Computed values

formula, space group, system, method, result
Tb2CBrCl, P3m1, -, r²SCAN+rVV10, effective mass of holes in the a–b plane 0.85 m0; m_h* (∥ c) 34 m0
Sc2S3, "C2/c, No. 15", 300 K, r2SCAN, phonon frequency below which 50% of the heat is carried 61 cm^-1; phonon frequency below which 90% of the heat is carried 170 cm^-1